formula, space group, method, gap slope with pressure [meV/GPa], calculated gap slope with log volume [eV], hydrostatic bulk modulus [GPa]
lithium metaarsenate, C2/c, r2SCAN meta-GGA, 21.7, -1.03, 47.4